Simulation summary

## Fe1 V3 (P4/mmm, No. 123)
r2SCAN meta-GGA results
permittivity at 633 nm (ε1): -3.8
permittivity at 633 nm (ε2): 31

## Ge1 Ru4 Ti3 (Pmmm, No. 47)
r2SCAN meta-GGA results
permittivity at 633 nm (ε1): 24
permittivity at 633 nm (ε2): 35

## P1 Si1 Te2 Th4 (P2/m, No. 10)
r2SCAN+rVV10 results
permittivity at 633 nm (ε1): 1.6
permittivity at 633 nm (ε2): 5.8

## YMgZn2Ga2 (P-3m1)
r2SCAN meta-GGA results
permittivity at 633 nm (ε1): 5.4
permittivity at 633 nm (ε2): 24

## Ag9 Ca2 Sr1 (R-3m, No. 166)
r2SCAN meta-GGA results
permittivity at 633 nm (ε1): -14
permittivity at 633 nm (ε2): 4.9

## Mn2TiSb (Fm-3m)
r2SCAN meta-GGA results
permittivity at 633 nm (ε1): 5.8
permittivity at 633 nm (ε2): 27

## Sr6AgZn5 (Cmmm)
r2SCAN meta-GGA results
permittivity at 633 nm (ε1): -4.7
permittivity at 633 nm (ε2): 8.7

## Rh3 Sn2 Y1 (P6/mmm, No. 191)
r2SCAN meta-GGA results
permittivity at 633 nm (ε1): -7.0
permittivity at 633 nm (ε2): 11

## Ca3 Pt1 Zn8 (R-3m, No. 166)
r2SCAN meta-GGA results
permittivity at 633 nm (ε1): -11
permittivity at 633 nm (ε2): 22

## As2 Pd8 Se1 (C2/m, No. 12)
r2SCAN meta-GGA results
permittivity at 633 nm (ε1): -2.8
permittivity at 633 nm (ε2): 15

## Ga3 Ni2 Pd1 (P4/mmm, No. 123)
r2SCAN meta-GGA results
permittivity at 633 nm (ε1): 1.3
permittivity at 633 nm (ε2): 9.4

## Y2Cu4AlGe3 (P-4m2)
r2SCAN meta-GGA results
permittivity at 633 nm (ε1): 3.1
permittivity at 633 nm (ε2): 18

## Nb6PtC4 (Cmcm)
r2SCAN meta-GGA results
permittivity at 633 nm (ε1): 0.93
permittivity at 633 nm (ε2): 20

## Co1 Ru1 Sc1 Si2 (I-4m2, No. 119)
r2SCAN meta-GGA results
permittivity at 633 nm (ε1): -2.6
permittivity at 633 nm (ε2): 18

## Mg2NiAg (P4/mmm)
r2SCAN meta-GGA results
permittivity at 633 nm (ε1): -6.5
permittivity at 633 nm (ε2): 12

## LaIrPtGa2 (P4/nmm)
r2SCAN meta-GGA results
permittivity at 633 nm (ε1): 0.28
permittivity at 633 nm (ε2): 21